With PBEsol, we obtain for MgHfZrO5 (space group Amm2) a volume of the conventional unit cell (Z = 4) of 423.0 Å³.
With PET-OMat-S (machine-learned potential), we obtain for Ba3HfTi2O9 (space group Pmm2) a unit cell volume (Z = 1) of 209.3 Å³.
With r2SCAN, we obtain for Ca3LaIr (space group P4/mmm) a volume of the conventional unit cell of 180.0 Å³ and a number of atoms in the cell of 5.
With MACE-MPA-0 (machine-learned potential), we obtain for Ba2CaSn3O9 (space group Cmmm) a unit cell volume (Z = 2) of 427.1 Å³.
Calculations on lithium chromate (space group Pmn2_1) with r2SCAN yield a volume of the unit cell of 175.3 Å³, a number of atoms in the cell of 14 and a volume per atom of 12.52 Å³.
With r2SCAN, we obtain for beta′-gadolinium molybdate a volume of the conventional unit cell of 1164 Å³, a number of formula units Z of 4 and a volume per atom of 17.12 Å³.
With r2SCAN, we obtain for Ag7Cu3 (space group C2/m) a cell volume (Z = 2) of 311.1 Å³.
Calculations on orthorhombic Pt3Si with r2SCAN yield a volume of the unit cell of 237.5 Å³ and a number of atoms in the cell of 16.